Calculated properties

formula & space group & method & result \\
\hline
NaCrH$_4$ (sodium chromium hydride) & #15 & DFT (r2SCAN) & unit cell volume (24 atoms) 230.2 Å³; volume per atom 9.590 Å³ \\
I$_2$O$_5$ & #14 & DFT (r2SCAN) & unit cell volume 440.0 Å³; number of atoms in the cell 28 \\
F$_2$OU & #63 & DFT (r2SCAN) & unit cell volume 197.8 Å³; number of atoms in the cell 16; volume per atom 12.36 Å³ \\
intermetallic W$_3$Co & #223 & MS1 & unit cell volume 116.4 Å³; number of formula units Z 2 \\
Fe$_4$Ir$_2$GaSi (iron iridium gallium silicide) & #115 & DFT (r2SCAN) & unit cell volume (Z = 1) 100.7 Å³; volume per atom 12.58 Å³ \\
PbSSeZn & #156 & DFT (r2SCAN) & unit cell volume 102.1 Å³; number of formula units Z 1 \\
CdSSnTe & #38 & DFT (LDA) & unit cell volume 198.2 Å³; number of formula units Z 2 \\
ordered SrZr$_{0.5}$Ti$_{0.5}$O$_3$ & #12 & hybrid DFT (HSE06) & unit cell volume 256.1 Å³; number of atoms in the cell 20 \\
hexagonal close-packed Rb & - & DFT (r2SCAN) & unit cell volume (2 atoms) 190.4 Å³; volume per atom 95.19 Å³ \\
HgPb$_3$S$_2$Se$_2$ & #25 & PET-OMAD-S (machine-learned potential) & unit cell volume 205.1 Å³; number of formula units Z 1 \\
intermetallic Cu$_3$Zn$_3$In & #129 & DFT (r2SCAN) & unit cell volume (70 atoms) 1005 Å³ \\
Ge$_2$SiSn$_3$ & #156 & PET-OMat-S (machine-learned potential) & unit cell volume 177.0 Å³; number of atoms in the cell 6 \\
BaAlSi (barium aluminum silicide) & #187 & PET-MAD-S 1.6 (machine-learned potential) & unit cell volume 83.06 Å³; number of atoms in the cell 3; volume per atom 27.69 Å³ \\
intermetallic HfWZn$_4$ & #216 & PET-OMat-S (machine-learned potential) & unit cell volume 362.3 Å³; number of formula units Z 4; volume per atom 15.10 Å³ \\
Sn3Cu2Ag & R-3c & DFT-PBEsol & unit cell volume (hexagonal axes, Z = 6) 710.6 Å³; volume per atom 19.74 Å³ \\
FrRb$_4$F$_5$ (francium rubidium fluoride) & #12 & DFT (r2SCAN) & unit cell volume 474.6 Å³; number of formula units Z 2; volume per atom 23.73 Å³ \\
Hf$_8$AlGe$_3$ (hafnium aluminum germanide) & #89 & DFT-PBEsol & unit cell volume 227.5 Å³; number of formula units Z 1 \\
LuAgSe$_2$ (lutetium silver selenide) & #19 & r2SCAN+rVV10 & unit cell volume (16 atoms) 375.4 Å³ \\
CoPtCuAl3 & Pmm2 & DFT-PBEsol & unit cell volume 95.41 Å³; number of atoms in the cell 6 \\
SrCu4O3 & I41/amd & DFT (r2SCAN) & unit cell volume 423.7 Å³; number of formula units Z 4 \\
V7Co & Im-3m & r2SCAN+rVV10 & unit cell volume (Z = 2) 201.3 Å³ \\
PdAl$_4$Si (palladium aluminum silicide) & #166 & PET-OMat-S (machine-learned potential) & unit cell volume (hexagonal axes, Z = 3) 320.6 Å³ \\
La$_2$RuRhGe$_2$ (lanthanum ruthenium rhodium germanide) & #115 & revTPSS & unit cell volume (6 atoms) 127.0 Å³; volume per atom 21.16 Å³ \\
Ge$_4$S$_2$SeTe & #160 & hybrid DFT (HSE06) & unit cell volume (hexagonal axes) 554.0 Å³; number of formula units Z 3; volume per atom 23.09 Å³ \\
Br$_2$Co$_2$SeTe & #25 & r2SCAN+rVV10 & unit cell volume (Z = 1) 132.3 Å³; volume per atom 22.05 Å³ \\
intermetallic Sc$_3$RuCu$_2$ & #123 & DFT (r2SCAN) & unit cell volume 100.7 Å³; number of formula units Z 1 \\
As$_3$La$_4$P & #65 & SevenNet-l3i5 (machine-learned potential) & unit cell volume 466.3 Å³; number of formula units Z 2 \\
RbNbO$_3$ (rubidium niobium oxide) & #160 & r2SCAN+rVV10 & unit cell volume (hexagonal axes) 202.5 Å³; number of formula units Z 3; volume per atom 13.50 Å³ \\
La$_3$Y$_2$Si$_5$ (lanthanum yttrium silicide) & #63 & DFT (r2SCAN) & unit cell volume (80 atoms) 1950 Å³; volume per atom 24.37 Å³ \\
CrMnO4 & Cmmm & DFT-PBE & unit cell volume 114.0 Å³; number of atoms in the cell 12 \\
YOI & P4/nmm & vdW-DF-cx & unit cell volume 139.1 Å³; number of atoms in the cell 6 \\
WMoSi$_4$ (tungsten molybdenum silicide) & #67 & DFT-PBEsol & unit cell volume 319.6 Å³; number of formula units Z 4 \\